- CdSSe (Se fraction 0.75)/CdSSe (Se fraction 0.875) heterojunction grown on ZnSe0.125Te0.875(001): HSE06 + SOC electron barrier from the first layer into the second -0.013 eV, hole barrier from the first layer into the second -0.067 eV, calculated first layer's gap 1.511 eV, calculated second layer's gap 1.431 eV
- Cs8O3Cl2 (space group No. 12): r²SCAN + SOC r2SCAN gap with the coupling 1.50 eV
- SnInTi4C2 (space group No. 187): PET-OMAD-S (machine-learned potential) shear modulus (Hill average) 87.51 GPa, Young's modulus (Hill average) 214.6 GPa, elastic constant C11 257.0 GPa, elastic constant C12 77.42 GPa, elastic constant C13 68.76 GPa, elastic constant C33 234.5 GPa
- AlCuPdMg3Y3 (space group No. 174): r2SCAN reflectance (450 nm) 56 %, reflectance (550 nm) 65 %, reflectance (633 nm) 62 %, reflectance (650 nm) 60 %
- Zr2S3 (space group No. 148): r2SCAN electrons per atom (filled shells, Zr 4d) 2.9, electrons per atom (filled shells, S 3p) 4.6, band centre from the Fermi level (filled shells, S 3p) -4.40 eV
- IrLi6CsO6 (space group No. 166): r2SCAN electron density of states mass 13 m_e, effective density of conduction states at 300 K 1.2e+21 per cm³, distance to the next conduction band of its spin 0.02 eV, hole mass 11 m_e, hole density of states mass 12 m_e, effective density of valence states at 300 K 9.9e+20 per cm³
- Nb4Pd5 (space group I4/mmm): r²SCAN-L density of states within about 0.4 eV of the Fermi level 0.835 states/eV per atom
- GaHf3C (space group No. 63): HSE06 (remark: doubtful: it includes the strain energy of another functional's geometry) energy of formation -0.8 eV/atom
- zircon gadolinium vanadate, Y_{Gd}, substituted fraction x = 1/6: PBEsol net spin moment of the cell 35 μB, largest spin moment on one atom 6.875 μB
- defect chalcopyrite zinc thiogallate (space group No. 82), Mg_{Ga}, on the 2b lattice site at 0, 0, 0.5: r²SCAN with HSE06 band edges (remark: further charges may be stable) unpaired electrons (charge 0) 1, unpaired electrons (charge -1) 0.00
- SnAlBrCl4 (space group No. 12): r²SCAN+rVV10 electron mass (along b) 0.29 m_e, electron mass (at 16° from [101]) 5.5 m_e, electron mass (at 4° from [10−1]) 39 m_e
- SnBa3O4 (space group No. 31): r2SCAN hole mass (along a) 0.86 m_e, hole mass (along b) 0.90 m_e, hole mass (along c) 1.1 m_e